* Cs(110) [Im-3m] on an As<sub>2</sub>Se<sub>3</sub>(010) [P2<sub>1</sub>/c] substrate: r2SCAN+rVV10 closest atomic contact across the interface 3.25 Å, interface dipole barrier -2.44 eV
* Si(111) [Fd-3m] on an YOF(0001) [R-3m] substrate: r2SCAN+rVV10 closest atomic contact across the interface 3.33 Å
* P6/mmm TaB2(10-11) on I4/mmm Bi2O2Te(112): r2SCAN+rVV10 closest atomic contact across the interface 2.21 Å
* W(110) [Im-3m] on a ScAl<sub>3</sub>N<sub>4</sub>(010) [Cm] [wurtzite (11-20)] substrate: r2SCAN+rVV10 closest atomic contact across the interface 1.94 Å, interface dipole barrier 1.73 eV
* Mn<sub>2</sub>Au(001) [I4/mmm] on a SrO(100) [Fm-3m] substrate: r2SCAN+rVV10 closest atomic contact across the interface 2.40 Å, interface dipole barrier 2.05 eV
* NiSb(0001) [P6<sub>3</sub>/mmc] on a Cu(111) [Fm-3m] substrate, fit 2: r2SCAN+rVV10 closest atomic contact across the interface 2.29 Å
* WB<sub>2</sub>(0001) [P6<sub>3</sub>/mmc] on a BiSe<sub>2</sub>(10-1) [C2/m] substrate: r2SCAN+rVV10 closest atomic contact across the interface 2.50 Å, interface dipole barrier 0.09 eV
* TiN(100) [Fm-3m] on an AgLaOS(001) [P4/nmm] substrate: r2SCAN+rVV10 closest atomic contact across the interface 2.26 Å, interface dipole barrier -0.544 eV
* CuAu<sub>3</sub>(111) [Pm-3m] on a Te<sub>2</sub>O<sub>5</sub>(10-1) [P2<sub>1</sub>] substrate: r2SCAN+rVV10 closest atomic contact across the interface 1.90 Å, interface dipole barrier -1.09 eV
* Cu(100) [Fm-3m] on a LuNbO<sub>4</sub>(010) [C2/c] substrate: r2SCAN+rVV10 closest atomic contact across the interface 2.05 Å, interface dipole barrier 0.57 eV
* TiAl<sub>3</sub>(101) [I4/mmm] on a Ca<sub>2</sub>SnO<sub>4</sub>(010) [Pbam] substrate: r2SCAN+rVV10 closest atomic contact across the interface 1.76 Å, interface dipole barrier 0.560 eV
* Pm-3m VTc(110) on Pnma Sb2S3(101): r2SCAN+rVV10 closest atomic contact across the interface 2.29 Å, interface dipole barrier -0.84 eV
* MoP(0001) [P-6m2] on a Ba<sub>3</sub>MgNb<sub>2</sub>O<sub>9</sub>(0001) [P-3m1] substrate: r2SCAN+rVV10 closest atomic contact across the interface 2.20 Å, interface dipole barrier 3.24 eV
* Pt(110) [Fm-3m] on a Si<sub>2</sub>CN<sub>4</sub>(100) [Aea2] substrate, fit 2: r2SCAN+rVV10 closest atomic contact across the interface 2.04 Å, interface dipole barrier -0.141 eV
* I41md TaP(001) on P-421c Pd4Se(001): r2SCAN+rVV10 closest atomic contact across the interface 2.44 Å, Φ(TaP) − Φ(Pd<sub>4</sub>Se) -0.248 eV
* LaRu<sub>2</sub>(100) [Fd-3m] on a BaTe<sub>3</sub>(001) [P-42<sub>1</sub>m] substrate: r2SCAN+rVV10 closest atomic contact across the interface 2.62 Å, interface dipole barrier -1.41 eV
* BaS<sub>3</sub>(101) [P-42<sub>1</sub>m] on a Si(111) [Fd-3m] substrate: r2SCAN+rVV10 closest atomic contact across the interface 2.07 Å
* PdSi(011) [Pnma] on a BAs(111)B [F-43m] substrate: r2SCAN+rVV10 closest atomic contact across the interface 2.08 Å, interface dipole barrier -0.135 eV
* Pnma MoGe2(100) on P63mc CdS(10-10): r2SCAN+rVV10 closest atomic contact across the interface 2.39 Å, interface dipole barrier 0.19 eV
* C(110) [Fd-3m] on a GaAs(110) [F-43m] substrate, fit 2: r2SCAN+rVV10 closest atomic contact across the interface 1.96 Å
* YNi<sub>2</sub>(111) [Fd-3m] on a SrGeTeO<sub>6</sub>(0001) [P312] substrate: r2SCAN+rVV10 closest atomic contact across the interface 1.96 Å, interface dipole barrier 2.97 eV
* Pm-3m BaMoO3(100) on P4/nmm LaOBr(001): r2SCAN+rVV10 closest atomic contact across the interface 2.72 Å, interface dipole barrier 0.373 eV
* MoB(001) [I4<sub>1</sub>/amd] on a SnF<sub>4</sub>(001) [I4/mmm] substrate: r2SCAN+rVV10 closest atomic contact across the interface 1.37 Å, interface dipole barrier -2.34 eV
* Al(110) [Fm-3m] on an Ag<sub>3</sub>AsS<sub>3</sub>(11-20) [R3c] substrate: r2SCAN+rVV10 closest atomic contact across the interface 2.31 Å, interface dipole barrier -0.586 eV